Formula	Space group	Method	Result
NaAlSi	P4/nmm	MACE-MPA-0 (machine-learned potential)	conventional cell volume (Z = 2) 122.4 Å³
AmGeO	R-3m, no. 166	r²SCAN	conventional cell volume (hexagonal axes) 338.6 Å³; number of formula units Z 6
CrBe12	I4/mmm, no. 139	GGA-PBEsol	conventional cell volume (26 atoms) 210.7 Å³
Cu3Mo	P6_3/mmc, no. 194	GGA-PBEsol	conventional cell volume 99.63 Å³; number of atoms in the cell 8
In8Ag2As7Te3	C2, no. 5	r²SCAN	conventional cell volume 1195 Å³; number of atoms in the cell 40
MgKP	P4/nmm, no. 129	PET-OMat-S+D3(BJ) (machine-learned potential)	conventional cell volume 143.8 Å³; number of formula units Z 2; volume per atom 23.97 Å³
L12 Pd3Fe	-	r²SCAN	conventional cell volume (4 atoms) 57.51 Å³; volume per atom 14.38 Å³
Ti6P	P-31m	r²SCAN	conventional cell volume 123.7 Å³; number of formula units Z 1
TiS2	I4_1/amd, no. 141	GGA-PBEsol	conventional cell volume (12 atoms) 225.6 Å³
CoRh	R-3m, no. 166	PET-OMat-S (machine-learned potential)	conventional cell volume (hexagonal axes, Z = 3) 76.38 Å³
NiBiTe	Pmn2_1, no. 31	GGA-PBEsol	conventional cell volume (Z = 2) 135.6 Å³; volume per atom 22.60 Å³
Nb2ZrHfO8	C222, no. 21	GGA-PBE	conventional cell volume 332.6 Å³; number of formula units Z 2
In8IrCu3	Pm-3m, no. 221	r2SCAN+SOC	conventional cell volume (Z = 1) 251.5 Å³; volume per atom 20.96 Å³
Bi4Se3	R-3m, no. 166	GGA-PBEsol	conventional cell volume (hexagonal axes, 21 atoms) 621.7 Å³
PbPtCa2	P4/mmm, no. 123	r²SCAN	conventional cell volume 100.5 Å³; number of formula units Z 1
Ag4LaLi3	Im-3m, no. 229	PW91	conventional cell volume (16 atoms) 327.4 Å³; volume per atom 20.46 Å³
FeCa3O6	R-3, no. 148	r2SCANh	conventional cell volume (hexagonal axes, Z = 6) 786.6 Å³
Hg5Au	P2_1/m, no. 11	GGA-PBEsol	conventional cell volume (12 atoms) 268.6 Å³
PbSi3Ge4	Amm2, no. 38	PET-OMat-S+D3(BJ) (machine-learned potential)	conventional cell volume 377.9 Å³; number of atoms in the cell 16
ZnB2S4	I-4, no. 82	r²SCAN	conventional cell volume 219.7 Å³; number of formula units Z 2
alpha-SnO	P4/nmm	vdW-DF-cx	conventional cell volume 68.84 Å³; number of formula units Z 2; volume per atom 17.21 Å³
Ga2ZnMg2	Fdd2, no. 43	GGA-PBEsol	conventional cell volume 730.4 Å³; number of atoms in the cell 40
SnCuV2	C2/m, no. 12	r²SCAN	conventional cell volume 2176 Å³; number of atoms in the cell 144
Al2Ga3Ti3	Pmmm, no. 47	HSEsol	conventional cell volume (Z = 1) 121.6 Å³